Computed values

TiMnGa2 in P4/mmm by r²SCAN with spin–orbit coupling -> Ti orbital magnetic moment (spin quantization axis along a) -0.006 μ_B
CuInSiTe₄ in I4̄, Mn atom occupying a Cu lattice site (MnCu), substituted fraction x = 1/5 by PBEsol+DMFT -> largest long-lived d-shell local moment in the paramagnetic state 4.782 μ_B, largest equal-time local magnetic moment of any d shell 4.807 μ_B
TiNbMoCo in F-43m by PBEsol -> lowest optical-branch frequency at the BZ center (negative for an imaginary mode) 202.3 cm^-1
CaIn₂F₈ in C2/m by Boltzmann equation in r²SCAN -> off-diagonal share of the lattice thermal conductivity at 300 K from r2SCAN Boltzmann transport 20.00 %, ratio of maximum to minimum directional lattice thermal conductivity at 300 K from the Boltzmann transport equation with the r2SCAN functional 1.65, lowest directional κL at 300 K (r2SCAN, phonon BTE) 1.67 W/(m K), r2SCAN Boltzmann-equation mean phonon linewidth relative to frequency at 300 K 5.50 %, κl,avg at T = 300 K (r²SCAN) 2.31 W/(m K)
(1 0 3)-oriented Ag₂CdSnSe₄ surface in I4̄2m, outermost layer Se, subsurface Sn and, on the other side, outermost layer Ag, subsurface Se by r²SCAN+rVV10 -> surface energy γ̄ (mean of top and bottom surfaces) 0.47 J m⁻², half the trace of the mean surface stress tensor (tensile positive) 0.4 N/m
TaGe in Immm by r2SCAN -> bulk modulus 172 GPa
Pd₂Pt₄Ge₃ in Amm2 by r2SCAN -> density of states within about 0.2 eV of the Fermi energy 0.220 states/eV per atom
Pt₄Pd₃In in I4/mmm by r2SCAN (remark: without LO-TO splitting) -> ω_max(Γ) 199 cm^-1
ScFe₃Co₈Ga₄ in R3̄m by r2SCAN -> ΔEf -0.3 eV/atom
SrMg2V2O8 in I41cd, at 600 K by r2SCAN -> 3rd-order/2nd-order force ratio in percent for thermal displacements with classical statistics 20, 4ph percentage of the scattering rate of heat-carrying modes 17, off-diagonal contribution to lattice thermal conductivity in percent 66
Nb3Si on amorphous HfSiO4 by r2SCAN (remark: a learned potential made the glass; this method failed a lab check: effective work function on HfO₂) -> eWF 4.293 eV
CuTiO₃ in P1̄ by r²SCAN+U -> bulk modulus 127 GPa